{"formula": "Ba3CrS5", "sg": "P63/mcm", "case": "(10-10) surface, ending in Ba over S", "xc": "r²SCAN", "surface energy [J/m^2]": 0.5}
{"formula": "rhombohedral Sm6TcO12", "sg": "R-3, No. 148", "xc": "r²SCAN", "Tc local moment (4f moments not included) [μ_B]": 0.57}
{"formula": "Mn3Si", "sg": "I4/mmm", "case": "(101) surface", "xc": "r²SCAN", "surface energy [J/m^2]": 2.1}
{"formula": "GdZnAsO", "sg": "P4/nmm", "case": "(102) surface, ending in ZnO over As, from the bulk band edges", "xc": "HSE", "E_vac − E_VBM [eV]": 4.3}
{"formula": "La3NiPt", "sg": "P21/m", "xc": "r²SCAN", "heat of formation [eV atom⁻¹]": -0.6}
{"formula": "monoclinic Ba2Cu5Si4", "sg": "C2/m, No. 12", "xc": "r²SCAN", "density ρ [g/cm³]": 5.40, "energy relative to competing phases [meV/atom]": 68, "cohesive energy per atom [eV atom⁻¹]": 4.10, "N(E_F) [per eV per atom]": 0.37}
{"formula": "monoclinic calcium metavanadate", "sg": "C2/m, No. 12", "xc": "r²SCAN", "electron effective mass [m₀]": 8.80}
{"formula": "Ca4NiSn8", "sg": "Pmm2", "xc": "r²SCAN", "g(E_F) [per eV per atom]": 0.49}
{"formula": "monoclinic Li2Ga2S3Se", "sg": "C2, No. 5", "case": "+4.5% shear strain between [001] and [010]", "xc": "r²SCAN", "lowest optical phonon frequency at Γ (imaginary shown as negative) [cm^-1]": 98.85, "average ε_∞": 4.778, "static refractive index n(0) averaged over directions": 2.186}
{"formula": "rhombohedral Mg2Au4ZnAl", "sg": "R-3m, No. 166", "xc": "r²SCAN", "C11 [GPa]": 169, "C12 [GPa]": 94.1, "C13 [GPa]": 75.4, "C33 [GPa]": 183, "C44 [GPa]": 21.7, "C14 [GPa]": -19.7}
{"formula": "Au(001)/NaCl(110)", "xc": "r²SCAN+rVV10", "interfacial separation [angstrom]": 2.80}
{"formula": "triclinic SrCuCr2O8", "sg": "P-1, No. 2", "xc": "r²SCAN", "valence band effective density of states N_v at room temperature [per cm³]": 2.3e+20, "separation of the two highest valence bands in the VBM spin channel [eV]": 0.82, "energy distance to the opposite-spin VBM [eV]": 0.37}
{"formula": "trigonal titanium(IV) carbonate", "sg": "P-3, No. 147", "xc": "HSEsol", "atomic volume [Å³ per atom]": 11}
{"formula": "C20H12Cd3N14S6", "sg": "P-1", "xc": "r²SCAN+rVV10", "∂E_g/∂p [meV/GPa]": 9.9, "calculated volumetric deformation potential of the energy gap [eV]": -0.15, "calculated V(∂E_g^dir/∂V) [eV]": -0.51, "incompressibility K [GPa]": 14.8}
{"formula": "La2CuP2O", "sg": "C2/m", "xc": "HSE", "calculated band gap [eV]": 0.3}
{"formula": "orthorhombic Ca2LaRhPt2Pb3", "sg": "Amm2, No. 38", "xc": "r²SCAN", "first-neighbor distance r(Rh–Pb) [angstrom]": 2.82, "first-neighbor distance r(Pt–Pb) [angstrom]": 2.94, "first-neighbor distance r(La–Pt) [angstrom]": 3.03, "first-neighbor distance r(Ca–Pt) [angstrom]": 3.12}